DFT results

formula, space group, system, theory, remark, result
BiB3O6, Pca21, interstitial H, r2SCAN with HSE06 band edges, further charges may be stable, (−/+) level relative to the valence band maximum 4.24 eV; (−/+) level's depth below the conduction band minimum 1.13 eV
ScAlTeO6, P-31c, N on O's site, HSE06, -, (2+/3+) level relative to the valence band maximum 0.89 eV; (2+/3+) level's depth below the conduction band minimum 4.41 eV; acceptor ionization energy (−/0) 2.88 eV; (−/0) level's depth below the conduction band minimum 2.41 eV
Nb2NiRuSn2, "I-42d, #122", Sb_Sn center, HSE06, further charges may be stable, (0/+) level relative to the valence band maximum 0.57 eV; donor ionization energy (0/+) 0.00 eV
2H-WSe2, "P63/mmc, #194", N_Se center, r2SCAN+rVV10 with HSE06 band edges, -, acceptor ionization energy (−/0) 0.28 eV; (−/0) level's depth below the conduction band minimum 1.22 eV
BaBPO5, "P3221, #154", V_Ba center, r2SCAN with HSE06 band edges, -, (2−/−) level relative to the valence band maximum 2.07 eV; (2−/−) level's depth below the conduction band minimum 5.46 eV
GeAsS, "Pnna, #52", Br_S center, r2SCAN+rVV10 with HSE06 band edges, further charges may be stable, (−/+) level relative to the valence band maximum 1.66 eV; (−/+) level's depth below the conduction band minimum 0.93 eV
scheelite LuVO4, -, N_O center, HSE06, further charges may be stable, (+/3+) level relative to the valence band maximum 1.86 eV; (+/3+) level's depth below the conduction band minimum 2.31 eV; (0/+) level relative to the valence band maximum 1.96 eV; donor ionization energy (0/+) 2.21 eV; acceptor ionization energy (−/0) 2.05 eV; (−/0) level's depth below the conduction band minimum 2.12 eV
Ba2GaGeN, "P21/m, #11", "V_Ba center, 2e Wyckoff site, (x, y, z) = (0.19, 0.25, 0.38)", HSE06, -, acceptor ionization energy (−/0) 0.00 eV; (−/0) level's depth below the conduction band minimum 0.38 eV; (2−/−) level relative to the valence band maximum 0.02 eV; (2−/−) level's depth below the conduction band minimum 0.36 eV
BaBi2B4O10, P21/c, "V on Bi's site, site 4e at 0.27 0.65 0.63", HSE06, -, (3−/−) level relative to the valence band maximum 4.14 eV; (3−/−) level's depth below the conduction band minimum 0.55 eV; (4−/3−) level relative to the valence band maximum 4.64 eV; (4−/3−) level's depth below the conduction band minimum 0.06 eV
spinel Sn3N4, "Fd-3m, #227", "Al_Sn center, on the 16d position, fractional coordinates 0.5, 0.5, 0.5", r2SCAN with HSE06 band edges, further charges may be stable, acceptor ionization energy (−/0) 0.27 eV; (−/0) level's depth below the conduction band minimum 1.37 eV
4H-SiC, P63mc, Cl on C's site next to P on Si's site, HSE06, -, acceptor ionization energy (−/0) 3.12 eV; (−/0) level's depth below the conduction band minimum 0.02 eV
Sr2GaAlSe5, "Cmc21, #36", "N_Se center, 4a site at (0, 0.31, 0.29)", DD-RSH-CAM, -, acceptor ionization energy (−/0) 1.37 eV; (−/0) level's depth below the conduction band minimum 1.28 eV
Hf3TiO8, "P-1, #2", "Cr_Hf center, Wyck. 2i, x/a = 0.22, y/b = 0.79, z/c = 0.77", HSE06, -, (+/2+) level relative to the valence band maximum 0.63 eV; (+/2+) level's depth below the conduction band minimum 4.04 eV; (0/+) level relative to the valence band maximum 1.14 eV; donor ionization energy (0/+) 3.52 eV; acceptor ionization energy (−/0) 1.69 eV; (−/0) level's depth below the conduction band minimum 2.97 eV
BaCaO2, "Pnma, #62", "V_O center, Wyck. 4c, x/a = 0.16, y/b = 0.25, z/c = 0.75", HSE06, further charges may be stable, (+/2+) level relative to the valence band maximum 2.38 eV; (+/2+) level's depth below the conduction band minimum 1.89 eV; (0/+) level relative to the valence band maximum 3.62 eV; donor ionization energy (0/+) 0.65 eV
chalcopyrite CdSiSb2, -, V_Sb center, r2SCAN+rVV10 with HSE06 band edges, further charges may be stable, acceptor ionization energy (−/0) 0.01 eV; (−/0) level's depth below the conduction band minimum 0.93 eV; (2−/−) level relative to the valence band maximum 0.82 eV; (2−/−) level's depth below the conduction band minimum 0.12 eV
MoO3-II, -, Ni_Mo center, DD-RSH-CAM, further charges may be stable, (0/+) level relative to the valence band maximum 0.97 eV; donor ionization energy (0/+) 3.70 eV; acceptor ionization energy (−/0) 2.24 eV; (−/0) level's depth below the conduction band minimum 2.43 eV; (3−/−) level relative to the valence band maximum 4.12 eV; (3−/−) level's depth below the conduction band minimum 0.55 eV
SrCuSbOSe2, P21/m, interstitial H, r2SCAN with HSE06 band edges, further charges may be stable, (−/+) level relative to the valence band maximum 1.24 eV; (−/+) level's depth below the conduction band minimum 0.62 eV
monoclinic ZrO2, -, La_Zr–Si_Zr complex, r2SCAN, -, acceptor ionization energy (−/0) 0.59 eV
CdIn2GeAs4, "I-42m, #121", Y_Cd center, r2SCAN+rVV10 with HSE06 band edges, -, (0/+) level relative to the valence band maximum 0.46 eV; donor ionization energy (0/+) 0.00 eV
NiAs-type MgTe, "P63/mmc, #194", Li_Mg center, HSE06, -, acceptor ionization energy (−/0) 0.02 eV; (−/0) level's depth below the conduction band minimum 1.49 eV
wurtzite GaN, "P63mc, #186", V_Ga center, r2SCAN, -, (0/+) level relative to the valence band maximum 0.04 eV; acceptor ionization energy (−/0) 0.98 eV; (2−/−) level relative to the valence band maximum 1.36 eV; (3−/2−) level relative to the valence band maximum 1.74 eV
AgCd2AlO4, "I-42m, #121", Sr_Ag center, HSE06, -, (0/+) level relative to the valence band maximum 1.34 eV; donor ionization energy (0/+) 0.02 eV
Ca2Ge3O8, "C2/m, #12", Ge_i center, r2SCAN with HSE06 band edges, further charges may be stable, (2+/4+) level relative to the valence band maximum 2.89 eV; (2+/4+) level's depth below the conduction band minimum 2.17 eV; (+/2+) level relative to the valence band maximum 3.48 eV; (+/2+) level's depth below the conduction band minimum 1.58 eV
BaAgAs, P63/mmc, C on As's site, HSE06, -, acceptor ionization energy (−/0) 0.00 eV; (−/0) level's depth below the conduction band minimum 0.69 eV